- Sn2TeS in R-3m: r²SCAN+rVV10 K_0 52 GPa